Crystal & Symmetry & System & Functional & Remark & Result \\
\hline
Y8Ge3PSe3 & R-3m & - & r2SCAN+rVV10 & - & per-atom electron population of the occupied Y(4d) states 2.0; mean energy of the filled yttrium 4d states measured from the Fermi level -2.66 eV; per-atom electron population of the occupied Ge(4s) states 1.3; mean energy of the filled germanium 4s states measured from the Fermi level -8.15 eV; per-atom electron population of the occupied Ge(4p) states 3.3; mean energy of the filled germanium 4p states measured from the Fermi level -1.69 eV \\
Mn2Al5Ge5 & Cmcm & - & r²SCAN & - & heat of formation -0.03 eV/atom \\
Ti3Sn2O10 & Cmm2 & - & r²SCAN & - & upper limit of the energy barrier to polarisation reversal 343 meV/atom; total-energy difference E(nonpolar reference) − E(polar) 317 meV/atom \\
CaPb4S5 & I4/m & - & GGA-PBEsol & doubtful & ⟨ε_∞⟩ 13.37; orientationally averaged refractive index in the long-wavelength limit 3.656 \\
CsCl-type ErAu & - & - & r²SCAN & - & heat of formation -0.97 eV/atom \\
TlAu3O6 & C2/m & - & r2SCAN+rVV10 & - & electron m* at 28° relative to [101] 0.77 m₀; electron m* at 20° relative to [10−1] 1.9 m₀; electron m* (∥ b) 2.6 m₀ \\
LaBiO2Se & P2_1/m & under uniaxial strain of -1.5% in the [001] direction & r²SCAN & - & volume per atom 21.1 Å³ per atom \\
CoFeCm2O6 & P2_1/c & - & r2SCAN+U & - & magnitude of the spin contribution to the cobalt magnetic moment in the presence of SOC 0.15 μB; magnitude of the spin contribution to the iron magnetic moment in the presence of SOC 3.90 μB; abs(m_s) on Cm (SOC) 6.19 μB; total spin magnetic moment with spin-orbit coupling 8.67 μB per formula unit \\
ordered Mg2NiGa0.5Al0.5 & P-6m2 & - & r²SCAN & - & real part of the dielectric function at 633 nm -3.7; imaginary part of the dielectric function at 633 nm 20 \\
SrCa4O5 & C2/m & holes & HSE06 + spin-orbit coupling & - & maximum PF/τ at 300 K 20 ×10¹⁰ W/(m K² s); maximum PF/τ at 600 K 50 ×10¹⁰ W/(m K² s); maximum PF/τ at 900 K 70 ×10¹⁰ W/(m K² s) \\
CaZrGeO5 & P-1 & substitutional niobium impurity at the zirconium site (Nb(Zr)), 1a site at (0, 0, 0) & HSE06 & - & (+1/0) CTL above the VBM 3.89 eV; (+1/0) CTL below the CBM 1.78 eV; (−2/−3) CTL above the VBM 5.32 eV; (−2/−3) CTL below the CBM 0.34 eV \\
Mo4WAl & C2/m & - & PBEsol+DMFT & - & largest paramagnetic-state d-shell local moment at long times 0.059 μB; instantaneous d-shell moment (maximum over sites) 1.745 μB; m*/m_band 1.078 \\
NaTlCaF6 & P4_2nm & - & r²SCAN & - & EFG V_zz (Na) 0.63 ×10²¹ V/m²; EFG asymmetry (Na) 0.42; Na quadrupolar coupling magnitude 1.59 MHz; highest Na NQR frequency 0.820 MHz; EFG V_zz (Tl) 11.1 ×10²¹ V/m²; EFG asymmetry (Tl) 0.66 \\
78ZrO2·22TiO2 glass & - & - & r2SCAN+rVV10 & a learned potential made the glass & ρ 5.283 g cm⁻³; elastic modulus 141.251 GPa; mean cation coordination number 6.485; avg. bond length 2.103 angstrom; formation energy per atom -3.588 eV/atom \\
ordered Ba0.75Sr0.25O & Cmmm & substitutional praseodymium impurity at the strontium site (Pr(Sr)) & r2SCAN with HSE06 band edges & further charges may be stable; 4f levels left out & (+1/0) CTL above the VBM 3.40 eV; (+1/0) CTL below the CBM 0.00 eV \\
CaPo (calcium polonide) & Fm-3m & absolute temperature 600 K & r2SCAN+rVV10 & - & frequency at 50% cumulative lattice thermal conductivity for 100 nm grains 50 cm-1; frequency at 90% cumulative lattice thermal conductivity for 100 nm grains 70 cm-1 \\
Ca2ZrNbN4 & P2/m & - & r²SCAN & - & reflectance at 450 nm 32 %; reflectance at 550 nm 23 %; reflectance at 633 nm 15 %; reflectance at 650 nm 14 % \\
Mn3B4 & Immm & - & r²SCAN & - & total magnetic moment per atom 1.01 μB per atom \\
interface of Al0.125Ga0.875As0.5625Sb0.4375 with InxAl1−xAs (x = 0.4375) (substrate: InP(001)) & - & - & HSE06 + spin-orbit coupling & - & ΔE_c (In0.4375Al0.5625As relative to Al0.125Ga0.875As0.5625Sb0.4375) 0.0654 eV; ΔE_v (Al0.125Ga0.875As0.5625Sb0.4375 relative to In0.4375Al0.5625As) 0.619 eV; calculated band gap of Al0.125Ga0.875As0.5625Sb0.4375 0.843 eV; calculated band gap of In0.4375Al0.5625As 1.53 eV \\
SrScAgTe3 & P2_1/m & - & r²SCAN & - & lattice parameter a 8.671 angstrom; unit cell dimension b 4.332 angstrom; lattice constant c 9.899 angstrom \\
CdGaAlTe4 & I-4 & - & r2SCAN+rVV10 & - & heat of formation -0.50 eV/atom \\
Li2LaNpO2Te2 & P4mm & - & r²SCAN & - & cohesive energy of the solid 5.08 eV/atom; mass density 6.66 g cm⁻³; E_form (SOC) -2.340 eV/atom \\
Cu2HgSnSe4 & Pmn2_1 & - & r2SCAN+rVV10 & - & heat of formation -0.31 eV/atom \\
AgInSe2 & R-3m & - & r2SCAN + spin-orbit coupling & The undoped crystal's own electrons and holes change the coefficient by 10 μV/K or more up to 10²¹ per cm³ at 300 K, up to 10²¹ at 600 K and up to 10²¹ at 900 K, and the second set's often at heavier doping and lower temperature too. Those values hang on the overlap, and on giving electrons and holes the same relaxation time. r2SCAN can close a real gap. HSE06 gives these bands a gap of 0.15 eV & undoped electrical conductivity over relaxation time along the a axis at 300 K 25 ×10¹⁸ per Ω m s; undoped electrical conductivity over relaxation time along the a axis at 600 K 39 ×10¹⁸ per Ω m s; undoped electrical conductivity over relaxation time along the a axis at 900 K 55 ×10¹⁸ per Ω m s; intrinsic electrical conductivity in the c direction divided by the relaxation time at 300 K 37 ×10¹⁸ per Ω m s; intrinsic electrical conductivity in the c direction divided by the relaxation time at 600 K 49 ×10¹⁸ per Ω m s; intrinsic electrical conductivity in the c direction divided by the relaxation time at 900 K 62 ×10¹⁸ per Ω m s \\
SrMg2Ag & Cmcm & - & r²SCAN & - & maximum phonon energy 27 meV \\
RbTlFe2I8 & C2/m & - & r2SCAN+U+rVV10 shifted to the HSE06 gap & - & refractive index n (λ → ∞) 2.15; ε_∞ 4.64; n(589 nm) 2.55; birefringence in the long-wavelength limit 0.044; Δn(589 nm) 0.110; direct-transition absorption onset at α = 1 × 10⁴ cm⁻¹ 2.25 eV \\
Ta3Nb2VAs3P3 & C2 & - & r²SCAN & - & minimum distance from As to its nearest neighbors 2.555 angstrom; longest center-to-vertex distance in the As coordination polyhedron 2.624 angstrom \\
TaIr2 & Cmmm & - & r²SCAN & - & bulk modulus 324 GPa \\
BaNi2Ga9 & P6/mmm & - & r²SCAN & - & Ni quadrupolar coupling magnitude 5.23 MHz; highest Ni NQR frequency 2.61 MHz \\
Zn3In2Se6 & R3 & under uniaxial strain of +0.75% in the [11-20] direction & r²SCAN & - & volume per atom 25.8 Å³ per atom \\
ordered Hf0.5Zr0.5Rh & Cmcm & - & r²SCAN & - & unscreened Drude plasma energy 3.91 eV; minimum Drude plasma frequency over polarization directions 2.32 eV; energy of the lowest plasmon mode 12.29 eV; −Re(ε)/Im(ε) at a wavelength of 633 nm 0.01; total solar absorptance of an opaque surface 44 %; daylight transmittance of a 10 nm film 27 % \\
BaCu8Zn4 & I4/mmm & - & r²SCAN & - & ⟨q_Bader⟩(Ba) 1.20 e; ⟨q_Bader⟩(Cu) -0.15 e; ⟨q_Bader⟩(Zn) 0.01 e \\